DFT results

compound & space group & theory & result \\
\hline
hexagonal intermetallic Sc2Mn3Rh & P63/mmc, No. 194 & r²SCAN & first-neighbor distance r(Mn–Mn) 2.56 angstrom; Mn–Rh nearest-neighbor distance 2.62 angstrom; Sc–Rh nearest-neighbor distance 3.03 angstrom \\
tetragonal intermetallic Y2Ni3AuSn4 & P-4m2, No. 115 & r²SCAN & Ni–Sn nearest-neighbor distance 2.44 angstrom; Au–Sn nearest-neighbor distance 2.65 angstrom; Y–Sn nearest-neighbor distance 3.29 angstrom \\
hexagonal intermetallic Tb8CoGa3 & P63mc, No. 186 & r²SCAN & Tb–Co nearest-neighbor distance 2.68 angstrom; Tb–Ga nearest-neighbor distance 2.94 angstrom \\
tetragonal intermetallic RhPt9Ga2 & P4/mmm, No. 123 & r²SCAN & Pt–Ga nearest-neighbor distance 2.75 angstrom; first-neighbor distance r(Pt–Pt) 2.75 angstrom; Rh–Pt nearest-neighbor distance 2.77 angstrom \\